First-principles data

At the r²SCAN level, orthorhombic Ga4NiGd (space group Cmcm) shows an energy above the convex hull of 11 meV atom⁻¹, a crystal binding energy relative to isolated atoms of 3.89 eV per atom, a density of states at the Fermi level of 0.31 per eV per atom, a bare linear specific-heat coefficient γ_b of 4.32 mJ/(mol K²) and a crystal density of 8.06 g/cm3.
At the r²SCAN level, cubic AuNiTa6 (space group Pm-3) shows an energy above the convex hull of 104 meV atom⁻¹, a crystal binding energy relative to isolated atoms of 7.03 eV per atom, a density of states at the Fermi level of 1.42 per eV per atom, a bare linear specific-heat coefficient γ_b of 26.72 mJ/(mol K²), a crystal density of 16.37 g/cm3 and a formation energy with SOC of -0.068 eV per atom.
According to r²SCAN, orthorhombic Pt3Pd3Mn2 (space group Pmmm) has an energy above the convex hull of 0.0 meV atom⁻¹, a crystal binding energy relative to isolated atoms of 4.92 eV per atom, a density of states at the Fermi level of 0.84 per eV per atom, a bare linear specific-heat coefficient γ_b of 15.84 mJ/(mol K²), a crystal density of 14.16 g/cm3 and a formation energy with SOC of -0.430 eV per atom.
At the r²SCAN level, CaLa3Rh2 (space group C2/m) shows an energy above the convex hull of 37 meV atom⁻¹, a crystal binding energy relative to isolated atoms of 4.67 eV per atom, a density of states at the Fermi level of 0.78 per eV per atom, a bare linear specific-heat coefficient γ_b of 10.98 mJ/(mol K²) and a crystal density of 5.75 g/cm3.
According to r²SCAN, Sc2HfNi4Ge4 (space group Immm) has an energy above the convex hull of 21 meV atom⁻¹, a crystal binding energy relative to isolated atoms of 5.14 eV per atom, a density of states at the Fermi level of 0.61 per eV per atom, a bare linear specific-heat coefficient γ_b of 15.8 mJ/(mol K²), a crystal density of 8.10 g/cm3 and a formation energy with SOC of -0.724 eV per atom.
According to r2SCAN+rVV10, tetragonal AlBa4Sb4 (space group P42/nmc) has an energy above the convex hull of 53 meV atom⁻¹, a crystal binding energy relative to isolated atoms of 3.75 eV per atom, a density of states at the Fermi level of 0.68 per eV per atom, a bare linear specific-heat coefficient γ_b of 14.40 mJ/(mol K²), a crystal density of 4.96 g/cm3 and a formation energy with SOC of -1.111 eV per atom.
According to r²SCAN, ThCu4Al8 (space group I4/mmm) has an energy above the convex hull of 14 meV atom⁻¹, a crystal binding energy relative to isolated atoms of 4.17 eV per atom, a density of states at the Fermi level of 0.36 per eV per atom, a bare linear specific-heat coefficient γ_b of 10.9 mJ/(mol K²), a crystal density of 5.81 g/cm3 and a formation energy with SOC of -0.304 eV per atom.
According to r²SCAN, YScPd (space group Pnma) has an energy above the convex hull of 0.0 meV atom⁻¹, a crystal binding energy relative to isolated atoms of 4.74 eV per atom, a density of states at the Fermi level of 1.06 per eV per atom, a bare linear specific-heat coefficient γ_b of 7.47 mJ/(mol K²) and a crystal density of 5.81 g/cm3.
At the r²SCAN level, V2CoPt (space group P4/mmm) shows an energy above the convex hull of 78 meV atom⁻¹, a crystal binding energy relative to isolated atoms of 5.28 eV per atom, a density of states at the Fermi level of 0.81 per eV per atom, a bare linear specific-heat coefficient γ_b of 7.60 mJ/(mol K²), a crystal density of 11.35 g/cm3 and a formation energy with SOC of -0.336 eV per atom.
At the r²SCAN level, orthorhombic Sn2Pd2La3 (space group Pbcm) shows an energy above the convex hull of 9 meV atom⁻¹, a crystal binding energy relative to isolated atoms of 4.73 eV per atom, a density of states at the Fermi level of 0.47 per eV per atom, a bare linear specific-heat coefficient γ_b of 7.77 mJ/(mol K²), a crystal density of 7.74 g/cm3 and a formation energy with SOC of -0.943 eV per atom.
At the r²SCAN level, orthorhombic CoCrP2 (space group Pmn21) shows an energy above the convex hull of 47 meV atom⁻¹, a crystal binding energy relative to isolated atoms of 4.24 eV per atom, a density of states at the Fermi level of 0.35 per eV per atom, a bare linear specific-heat coefficient γ_b of 3.32 mJ/(mol K²) and a crystal density of 5.81 g/cm3.
According to r²SCAN, hexagonal Zn2Ir3Sr (space group P6/mmm) has an energy above the convex hull of 31 meV atom⁻¹, a crystal binding energy relative to isolated atoms of 4.66 eV per atom, a density of states at the Fermi level of 0.87 per eV per atom, a bare linear specific-heat coefficient γ_b of 12.36 mJ/(mol K²), a crystal density of 12.6 g/cm3 and a formation energy with SOC of -0.320 eV per atom.